DFT results

r2SCAN+rVV10 gives Tl2NaSbBr6 (P21/c, no. 14) a calculated least direct gap with spin-orbit coupling of 2.89 eV.
r2SCAN+rVV10 predicts that C6H2Cl2INO2 (Pnma, no. 62) has a calculated least direct gap with spin-orbit coupling of 2.31 eV.
r²SCAN predicts that Na3Pa2NbN6 (C2/m) has a calculated least direct gap with spin-orbit coupling of 1.59 eV.
r2SCAN+rVV10 gives RbBiSiS4 (P21/c) a calculated least direct gap with spin-orbit coupling of 1.92 eV.
r2SCAN+rVV10 gives OsTlCsO4 (I-4, no. 82) a calculated least direct gap with spin-orbit coupling of 1.50 eV.
r2SCAN+rVV10 gives GaBiY2S6 (P21/m, no. 11) a calculated least direct gap with spin-orbit coupling of 1.88 eV.
r2SCAN+rVV10 gives ZrGeTeSe3 (Cmc21, no. 36) a calculated least direct gap with spin-orbit coupling of 0.62 eV.
r²SCAN gives Al7Tl3S12 (P21, no. 4) a calculated least direct gap with spin-orbit coupling of 2.98 eV.
r2SCAN+rVV10 predicts that RhBiCl6 (C2, no. 5) has a calculated least direct gap with spin-orbit coupling of 1.68 eV.
r²SCAN gives GaBiBa2O6 (R-3m, no. 166) a calculated least direct gap with spin-orbit coupling of 1.06 eV.
r2SCAN+rVV10 gives C14H12IN3O6 (P-1) a calculated least direct gap with spin-orbit coupling of 0.87 eV.